Compound & Symmetry & Functional & Result \\
\hline
Ba5SrMg6 & Immm & r²SCAN & single-crystal elastic constant C11 37.4 GPa; single-crystal elastic constant C12 13.5 GPa; single-crystal elastic constant C13 1.0 GPa; single-crystal elastic constant C22 24.9 GPa; single-crystal elastic constant C23 13.4 GPa; single-crystal elastic constant C33 37.0 GPa \\
ScPdIn & P-62m & r²SCAN & single-crystal elastic constant C11 167 GPa; single-crystal elastic constant C12 90.0 GPa; single-crystal elastic constant C13 89.4 GPa; single-crystal elastic constant C33 108 GPa; single-crystal elastic constant C44 43.9 GPa \\
Rh2GeAs & Pmc21 & r²SCAN & single-crystal elastic constant C44 96.3 GPa; single-crystal elastic constant C55 90.2 GPa; single-crystal elastic constant C66 86.1 GPa \\
ordered In0.125Al0.875N & Cm & r²SCAN & single-crystal elastic constant C46 2.7 GPa \\
La2AgAu2 & P4/mbm & r²SCAN & single-crystal elastic constant C11 80.3 GPa; single-crystal elastic constant C12 62.6 GPa; single-crystal elastic constant C13 63.4 GPa; single-crystal elastic constant C33 102 GPa; single-crystal elastic constant C44 23.8 GPa; single-crystal elastic constant C66 23.4 GPa \\
Nb3MnB7 & Cmcm & r²SCAN & single-crystal elastic constant C44 205 GPa; single-crystal elastic constant C55 222 GPa; single-crystal elastic constant C66 215 GPa \\
MnIrO4 & I41md & r²SCAN+U & single-crystal elastic constant C11 406 GPa; single-crystal elastic constant C12 7.9 GPa; single-crystal elastic constant C13 117 GPa; single-crystal elastic constant C33 365 GPa; single-crystal elastic constant C44 116 GPa; single-crystal elastic constant C66 25.9 GPa \\
RhIrZnAl & F-43m & r²SCAN & single-crystal elastic constant C11 357 GPa; single-crystal elastic constant C12 161 GPa; single-crystal elastic constant C44 128 GPa \\
Na3Pt4Ge4 & I-43m & r²SCAN & single-crystal elastic constant C11 133 GPa; single-crystal elastic constant C12 78.7 GPa; single-crystal elastic constant C44 31.8 GPa \\
ZrMn12 & C2 & r²SCAN & single-crystal elastic constant C11 149 GPa; single-crystal elastic constant C12 20.1 GPa; single-crystal elastic constant C13 46.0 GPa; single-crystal elastic constant C22 144 GPa; single-crystal elastic constant C23 19.4 GPa; single-crystal elastic constant C33 144 GPa \\
Dy3S2Cl5 & Pnma & r²SCAN & single-crystal elastic constant C44 5.2 GPa; single-crystal elastic constant C55 41.1 GPa; single-crystal elastic constant C66 26.4 GPa \\
Pd2AgSb2 & C2/m & r²SCAN & single-crystal elastic constant C46 6.7 GPa \\